{"compound": "Au2Mn", "space_group": "I4/mmm", "method": "BLYP", "total magnetic moment per formula unit [μB]": 4.09}